Calculated properties

At the PBE level, wurtzite InN (space group P63mc) shows a unit cell volume (4 atoms) of 63.95 Å³.

At the r2SCAN+rVV10 level, Ag2BrCl4 (space group C2/m) shows a cell volume V of 707.0 Å³, a number of formula units Z of 4 and a volume per atom of 25.25 Å³.

At the r2SCAN level, Sc$_2$NiAs (scandium nickel arsenide) (space group Amm2, #38) shows a conventional cell volume (Z = 2) of 141.2 Å³ and a volume per atom of 17.65 Å³.

According to PBEsol, CdMnS$_2$ (cadmium manganese sulfide) (space group Cm, #8) has a unit cell volume (Z = 6) of 548.3 Å³.

According to PBEsol, CdMgSe$_2$ (cadmium magnesium selenide) (space group Cmc2$_1$, #36) has a conventional cell volume (16 atoms) of 405.0 Å³ and a volume per atom of 25.32 Å³.

At the PET-OMat-S (machine-learned potential) level, TaNbP$_2$ (tantalum niobium phosphide) (space group P-6m2, #187) shows a cell volume V (8 atoms) of 128.6 Å³.

According to r2SCAN, ScNi15Zn4 (space group P4/mmm) has a unit-cell volume (20 atoms) of 225.8 Å³.

According to r2SCAN+rVV10, KGaS2 (space group I-42d) has a volume of the conventional unit cell of 393.0 Å³ and a number of atoms in the cell of 16.

According to r2SCAN+U, CaCu$_3$(P$_2$O$_7$)$_2$ (space group P2$_1$/c, #14) has a volume of the unit cell (Z = 2) of 493.2 Å³ and a volume per atom of 11.21 Å³.

At the BEEF-vdW level, SrPt$_3$P (strontium platinum phosphide) (space group I4mm, #107) shows a unit cell volume of 191.2 Å³ and a number of atoms in the cell of 10.

At the PBEsol level, PbMn$_2$F$_6$ (lead manganese fluoride) (space group P-31m, #162) shows a cell volume V (9 atoms) of 137.8 Å³ and a volume per atom of 15.31 Å³.

According to HSE06, CuAgMnSiTe$_4$ (space group I-4, #82) has a conventional cell volume of 468.9 Å³ and a number of atoms in the cell of 16.

At the PBE level, MoTiSr2O6 (space group P4/mmm, No. 123) shows a cell volume V of 125.1 Å³ and a number of atoms in the cell of 10.

At the PBEsol level, Ge7Si5 (space group P3m1) shows a conventional cell volume of 260.6 Å³, a number of atoms in the cell of 12 and a volume per atom of 21.71 Å³.

At the r2SCAN level, LiHoW$_2$O$_8$ (lithium holmium tungsten oxide) (space group P2/c, #13) shows a unit cell volume of 288.5 Å³ and a number of formula units Z of 2.

At the PBE+D3(BJ) level, GaAlN$_2$ (gallium aluminum nitride) (space group P3m1, #156) shows a volume of the unit cell of 43.89 Å³ and a number of atoms in the cell of 4.

At the PBEsol level, Sr$_3$CaCd$_4$P$_6$ (strontium calcium cadmium phosphide) (space group Cm, #8) shows a cell volume of 649.5 Å³ and a number of formula units Z of 2.

According to PBE, LiIrAl$_2$ intermetallic (space group Fm-3m, #225) has a volume of the conventional unit cell (Z = 4) of 220.2 Å³.

According to PBE, β′-MgAg has a unit-cell volume (Z = 1) of 37.07 Å³.

At the r2SCAN+rVV10 level, AlPS4 (space group I-4) shows a conventional cell volume (12 atoms) of 264.0 Å³ and a volume per atom of 22.00 Å³.

According to r2SCAN+rVV10, Na$_2$SO$_4$ (space group P-3m1, #164) has a volume of the unit cell of 167.7 Å³, a number of formula units Z of 2 and a volume per atom of 11.98 Å³.

At the r2SCAN+U level, Fe$_{21}$Ti$_9$O$_{40}$ (iron titanium oxide) (space group P1, #1) shows a volume of the unit cell of 776.3 Å³, a number of formula units Z of 1 and a volume per atom of 11.09 Å³.

At the r2SCAN level, Ac$_4$Be$_3$O$_9$ (actinium beryllium oxide) (space group Aem2, #39) shows a cell volume V of 896.6 Å³, a number of atoms in the cell of 64 and a volume per atom of 14.01 Å³.

According to optPBE-vdW, GaB4P4Sb (space group Imm2) has a volume of the unit cell of 295.5 Å³ and a number of formula units Z of 2.